Simulation summary

Calculations on an O interstitial defect (O_i) in MgHgSeS [R3m] with the study of a defect in DD-RSH-CAM (with r2SCAN+rVV10's lattice and size correction) yield an EA − E_VBM of the defect (DD-RSH-CAM) of 1.41 eV and a min(ET − EV, EC − ET) for the deepest defect level in DD-RSH-CAM of 0.31 eV.